{"formula": "KO6ScTi2", "sg": "#44", "xc": "HSE06+BSE", "binding energy of the lowest Q = 0 exciton [eV]": 0.473, "photon energy of the first optically allowed exciton resonance [eV]": 3.511, "n(589 nm) with excitonic effects": 2.523}
{"formula": "K2NaAg3C6", "sg": "C2/m", "xc": "G0W0+BSE", "binding energy of the lowest Q = 0 exciton [eV]": 0.743, "n(589 nm) with excitonic effects": 1.945}